| crystal | symmetry | theory | result |
|---|---|---|---|
| KCd4AsP2 | R-3m | r2SCAN+rVV10 | electrons per atom (filled shells, K 3p) 6.0; band centre from the valence band top (filled shells, K 3p) -14.33 eV; electrons per atom (filled shells, Cd 4d) 10; band centre from the valence band top (filled shells, Cd 4d) -8.92 eV; electrons per atom (filled shells, As 4s) 1.9; band centre from the valence band top (filled shells, As 4s) -10.90 eV |
| Pt2Bi3Te | P21 | r2SCAN+rVV10 | electrons per atom (filled shells, Te 5s) 1.9; band centre from the Fermi level (filled shells, Te 5s) -12.15 eV; electrons per atom (filled shells, Te 5p) 4.1; band centre from the Fermi level (filled shells, Te 5p) -4.05 eV |
| Tl3U2VSe6 | C2/m | r2SCAN+rVV10 | electrons per atom (filled shells, V 3d) 3.7; band centre from the valence band top (filled shells, V 3d) -1.50 eV; electrons per atom (filled shells, Se 4p) 4.5; band centre from the valence band top (filled shells, Se 4p) -3.30 eV |
| YMgAgGa | F-43m | r2SCAN | electrons per atom (filled shells, Ga 4p) 2.9; band centre from the Fermi level (filled shells, Ga 4p) -2.29 eV |
| Ca3Al2Sn3 | Pnma | r2SCAN | electrons per atom (filled shells, Al 3p) 2.3; band centre from the Fermi level (filled shells, Al 3p) -3.65 eV; electrons per atom (filled shells, Sn 5s) 1.5; band centre from the Fermi level (filled shells, Sn 5s) -7.60 eV; electrons per atom (filled shells, Sn 5p) 3.6; band centre from the Fermi level (filled shells, Sn 5p) -2.33 eV |
| Sc2RhGa | Fm-3m | r2SCAN | electrons per atom (filled shells, Sc 3d) 1.8; band centre from the Fermi level (filled shells, Sc 3d) -2.19 eV; electrons per atom (filled shells, Rh 4d) 8.4; band centre from the Fermi level (filled shells, Rh 4d) -2.71 eV; electrons per atom (filled shells, Ga 4s) 1.3; band centre from the Fermi level (filled shells, Ga 4s) -6.82 eV |
| C8H18N4O3 | C2/c | r2SCAN+rVV10 | electrons per atom (filled shells, N 2p) 3.5; band centre from the valence band top (filled shells, N 2p) -4.61 eV |
| La2YPd4Ge3 | P-4m2 | r2SCAN | electrons per atom (filled shells, Pd 4d) 9.2; band centre from the Fermi level (filled shells, Pd 4d) -3.52 eV; electrons per atom (filled shells, Ge 4s) 1.4; band centre from the Fermi level (filled shells, Ge 4s) -8.82 eV; electrons per atom (filled shells, Ge 4p) 2.9; band centre from the Fermi level (filled shells, Ge 4p) -2.83 eV |
| UMnAl2 | Cmcm | r2SCAN | electrons per atom (filled shells, U 6d) 3.1; band centre from the Fermi level (filled shells, U 6d) -3.14 eV; electrons per atom (filled shells, U 5f) 3.1; band centre from the Fermi level (filled shells, U 5f) -1.22 eV; electrons per atom (filled shells, Mn 3d) 6.0; band centre from the Fermi level (filled shells, Mn 3d) -2.24 eV |
| CsCu4S3 | P4/mmm | r2SCAN | electrons per atom (filled shells, Cs 5p) 6.0; band centre from the Fermi level (filled shells, Cs 5p) -9.13 eV; electrons per atom (filled shells, Cu 3d) 9.7; band centre from the Fermi level (filled shells, Cu 3d) -2.36 eV; electrons per atom (filled shells, S 3p) 5.0; band centre from the Fermi level (filled shells, S 3p) -4.08 eV |
| Np2Cl8F | P-1 | r2SCAN+rVV10 | electrons per atom (filled shells, Np 6d) 1.6; band centre from the valence band top (filled shells, Np 6d) -3.32 eV; electrons per atom (filled shells, Np 5f) 3.8; band centre from the valence band top (filled shells, Np 5f) -1.26 eV; electrons per atom (filled shells, Cl 3p) 5.2; band centre from the valence band top (filled shells, Cl 3p) -2.34 eV |
| LaSc4Pd5 | P4/mmm | r2SCAN | electrons per atom (filled shells, La 5d) 2.2; band centre from the Fermi level (filled shells, La 5d) -1.97 eV; electrons per atom (filled shells, La 4f) 0.2; band centre from the Fermi level (filled shells, La 4f) -1.80 eV; electrons per atom (filled shells, Sc 3d) 1.7; band centre from the Fermi level (filled shells, Sc 3d) -2.46 eV |
| Pa2InSb3 | P-4m2 | r2SCAN+rVV10 | electrons per atom (filled shells, Pa 6d) 3.2; electrons per atom (filled shells, Pa 5f) 1.6; band centre from the Fermi level (filled shells, Pa 5f) -1.08 eV; electrons per atom (filled shells, In 5s) 1.1; band centre from the Fermi level (filled shells, In 5s) -5.31 eV; electrons per atom (filled shells, In 5p) 1.8 |
| BaTh2NpN5 | Immm | r2SCAN | electrons per atom (filled shells, Ba 5p) 5.9; band centre from the valence band top (filled shells, Ba 5p) -14.10 eV; electrons per atom (filled shells, Th 6d) 1.7; band centre from the valence band top (filled shells, Th 6d) -3.26 eV; electrons per atom (filled shells, Th 5f) 0.6; band centre from the valence band top (filled shells, Th 5f) -2.45 eV |
| C18H16O3 | P21 | r2SCAN+rVV10 | electrons per atom (filled shells, C 2p) 2.8; band centre from the valence band top (filled shells, C 2p) -5.21 eV; electrons per atom (filled shells, H 1s) 0.7; band centre from the valence band top (filled shells, H 1s) -6.20 eV; electrons per atom (filled shells, O 2p) 4.5; band centre from the valence band top (filled shells, O 2p) -4.64 eV |
| CeTeO5 | C2/c | r2SCAN | electrons per atom (filled shells, Ce 5d) 1.4; band centre from the valence band top (filled shells, Ce 5d) -3.08 eV; electrons per atom (filled shells, Ce 4f) 0.9; band centre from the valence band top (filled shells, Ce 4f) -1.68 eV; electrons per atom (filled shells, Te 5s) 0.7; band centre from the valence band top (filled shells, Te 5s) -9.63 eV |